Calculated properties

[r²SCAN] La2Ni4ZnSb3 in P-4m2: ΔHf = -0.71 eV/atom
[evGW0@r2SCAN] Pb5S2Se3 in I4/mmm: theoretical bandgap = 0.70 eV
[r2SCAN+rVV10] In7Bi5 in Cm: partial DOS of In 5s states at EF per eV and In atom = 0.12, partial DOS of In 5p states at EF per eV and In atom = 0.27, partial DOS of Bi 6s states at EF per eV and Bi atom = 0.038, partial DOS of Bi 6p states at EF per eV and Bi atom = 0.44
[r²SCAN] Y2ScPt6Pd3 in C2/m, +0.75% equibiaxial strain in (010): lowest ω_opt(Γ) (< 0 if imaginary) = 67.67 cm⁻¹
[r²SCAN] Hf2AgZn6 in P6/mmm: average Bader charge of Hf = 1.26 e, average Bader charge of Ag = -0.12 e, average Bader charge of Zn = -0.40 e
[r2SCAN+U] SrMo3O6(PO4)2 in P21/m: electron m* (∥ b) = 49 mₑ
[r²SCAN] VFeIrAl in F-43m: abs(m_spin) on Fe (SOC) = 2.21 Bohr magnetons
[r²SCAN] CaMgAu5 in I-4m2: G = 24.7 GPa, E = 68.5 GPa, Poisson coefficient = 0.39, ρ = 12.8 g cm⁻³, K = 102 GPa, elastic anisotropy (universal index) = 0.85